With r2SCAN+rVV10, we obtain for CuInF6 [C2/m] a nearest neighbours (Cu–F) of 1.86 Å and a nearest neighbours (In–F) of 2.06 Å. With HSE06 hybrid DFT, we obtain for a random mixed crystal of CuGaxB1−xSe2 (x = 0.375) [I-42d, no. 122] a calculated band gap with spin-orbit coupling of 2.20 eV. Calculations on Pd3AgBi [P21/m, no. 11] with r2SCAN meta-GGA yield a states at the Fermi level per eV per atom of its element (Pd 4d) of 0.34, a states at the Fermi level per eV per atom of its element (Ag 4d) of 0.053, a states at the Fermi level per eV per atom of its element (Bi 6s) of 0.095 and a states at the Fermi level per eV per atom of its element (Bi 6p) of 0.50. Calculations on Y(SeO3)F [P21/m, no. 11] with HSE06 hybrid DFT yield an electronic permittivity of 2.70, a refractive index of 1.64, a birefringence of 0.207, a reflectance below the gap of 0.059 and an electronic polarisability of 8.69 Å³ per formula unit. With DFT (PBEsol), we obtain for SiCN2 [Pmn21, no. 31] (biaxial ε∥ = +2%, (001) plane) (remark: without LO-TO splitting) a highest zone-center phonon of 1138 cm-1. Calculations on Y2Ta4Ga3N3 [C2/c, no. 15] with r2SCAN meta-GGA yield a states at the Fermi level of 0.32 per eV per atom. Calculations on In (101) on a ScPO4 (100) substrate with r2SCAN+rVV10 (remark: this method failed a lab check: work of separation) yield a work of separation of 0.41 J/m². Calculations on Cs3RhCl6 [C2/m, no. 12] with r2SCAN+rVV10 shifted to the HSE06 gap yield a refractive index at 589 nm (at 5° from a) of 1.79, a refractive index at 589 nm (along b) of 1.79 and a refractive index at 589 nm (nearly perpendicular to the ab plane) of 1.81.